crystal, symmetry, method, remark, total magnetization [μB per formula unit]
Ba8SrAu5, C2/m, DFT-r2SCAN, -, 0.26
RuFrF₆, "R3̄, rhombohedral", r2SCAN+SOC, another spin order may be lower, 2.99
VCr₃Li₄O₈, "C2/m, monoclinic", r2SCAN+U, -, 1.00
Ga₂Fe₂V₃, "R3̄m, rhombohedral", DFT-r2SCAN, -, 0.00
Ni₅Co₂, "Immm, orthorhombic", WC, another spin order may be lower, 6.42
Ru₂MnTi, "P4/mmm, tetragonal", AM05, other calculations of this phase find no net moment, 3.17
VP₂O₇, "I2₁2₁2₁, orthorhombic", r2SCAN+U, -, 0.00
CsMgB₃F₁₂, "R3c, rhombohedral", DFT-r2SCAN, -, 0.00
trirutile WTaLiO₆, -, r2SCAN+rVV10, -, 0.00
RbPO₃, "Cmcm, orthorhombic", DFT-r2SCAN, -, 0.00
VTe2, R3m, HSE06+D3(BJ), other calculations of this phase find no net moment, 1.00
AgBaF₆, "C2/m, monoclinic", DFT-r2SCAN, -, 0.00
CoB₂O₄, "Pc, monoclinic", DFT-r2SCAN, -, 0.00
Fe₃Mn, "P4/mmm, tetragonal", rSCAN, other calculations of this phase find no net moment, 8.71
TaInF₈, "P3̄, trigonal", r2SCAN+rVV10, -, 0.00
NiIr₅Ti₄, "P4/mmm, tetragonal", DFT (LDA), doubtful, 0.00